optPBE-vdW predicts that hexagonal VHfSi in P-62m, hexagonal has a unit cell volume of 145.8 Å³ and a number of formula units Z of 3.
r2SCAN predicts that orthorhombic ScCuNa2F7 in Pnma, orthorhombic has a unit cell volume (44 atoms) of 551.3 Å³.
r2SCAN+rVV10 predicts that LuBi2O4I in P4/mmm has a volume of the unit cell of 142.8 Å³ and a number of atoms in the cell of 8.
PET-OMat-S (machine-learned potential) predicts that rhombohedral BeRbK3P2 in R3m, rhombohedral has a cell volume (hexagonal axes, Z = 3) of 708.9 Å³ and a volume per atom of 33.76 Å³.
r2SCAN gives cubic manganese selenide in P-43m, cubic a cell volume V of 208.6 Å³ and a number of formula units Z of 4.
r2SCAN+rVV10 predicts that rhombohedral LaNa3I3Br3 in R3, rhombohedral has a unit cell volume (hexagonal axes) of 1053 Å³ and a number of formula units Z of 3.
PBE+U gives trigonal TiNiNaF6 in P321, trigonal a cell volume V of 331.6 Å³ and a number of formula units Z of 3.
r2SCAN+SOC gives trigonal Al3GaN2As2 in P3m1, trigonal a unit-cell volume (8 atoms) of 130.3 Å³.
r2SCAN gives triclinic Y4Se7S in P1, triclinic a cell volume V (12 atoms) of 274.4 Å³ and a volume per atom of 22.87 Å³.
r2SCAN+rVV10 predicts that CuMgInTe3 in C2221 has a cell volume of 743.5 Å³ and a number of atoms in the cell of 24.
PET-OMat-S (machine-learned potential) gives tetragonal NiLiMg2 in P4/mmm, tetragonal a cell volume of 63.41 Å³ and a number of formula units Z of 1.
rSCAN predicts that cubic sodium oxide in Pn-3m, cubic has a unit cell volume of 125.1 Å³, a number of atoms in the cell of 6 and a volume per atom of 20.84 Å³.
r2SCAN predicts that cubic Nd63La in Fm-3m, cubic has a volume of the conventional unit cell (256 atoms) of 9096 Å³.
r2SCAN+rVV10 gives orthorhombic TiAl2S4 in Pnma, orthorhombic a cell volume V (Z = 4) of 526.1 Å³.
optB86b-vdW predicts that rhombohedral antimony telluride has a unit-cell volume (hexagonal axes) of 489.0 Å³ and a number of formula units Z of 3.
r2SCAN gives BiGeTaO6 in P312 a unit cell volume (Z = 1) of 114.5 Å³.
PBEsol gives WPt2Si3 in Pmc21 a unit cell volume of 175.1 Å³ and a number of formula units Z of 2.
rev-vdW-DF2 gives tetragonal AuCoSr4 in P4/mmm, tetragonal a unit cell volume (Z = 1) of 201.7 Å³.
r2SCAN predicts that InAlPSb in P3m1 has a unit cell volume of 109.0 Å³ and a number of formula units Z of 1.
SevenNet-l3i5 (machine-learned potential) predicts that monoclinic AuAg4Pd5Mg2 in Cm, monoclinic has a unit cell volume (Z = 2) of 402.1 Å³.
PBEsol predicts that cubic BiCu3S4 in P-43m, cubic has a volume of the unit cell (Z = 1) of 157.6 Å³.
PBEsol predicts that trigonal Al4NP2Sb in P3m1, trigonal has a volume of the unit cell (Z = 1) of 156.6 Å³.
r2SCAN predicts that rhombohedral CuKF6 in R-3, rhombohedral has a unit cell volume (hexagonal axes) of 321.4 Å³ and a number of atoms in the cell of 24.
r2SCAN gives LiBCO4 in I-4 a cell volume (Z = 2) of 105.7 Å³.